Calculated properties

Formula & Space group & Functional & Pressure coefficient of the band gap dE_g/dP [meV/GPa] & Calculated volume deformation potential of the band gap aV [eV] & Calculated direct band gap deformation potential ∂Eg,dir/∂ln V [eV] & Logarithmic volume derivative of the magnetic moment & Bulk modulus under hydrostatic loading [GPa] \\
\hline
C13H9MnNO5 & Imma, #74 & r2SCAN+rVV10 & -89.7 & 1.93 & 1.74 & 0.10 & 21.5 \\